Simulation summary

ordered In₀.₇₅Al₀.₂₅P (1 0 0) [No. 215] (half a layer of In termination above 2 P, from the bulk band edges) was studied in HSE06, where its surface electron affinity equals 3.21 eV.

Cs₃RbAu₂P₂ [No. 6] was studied in PBEsol, where its frequency of the lowest Γ-point optical mode (negative values denote imaginary frequencies) equals 32.82 cm⁻¹.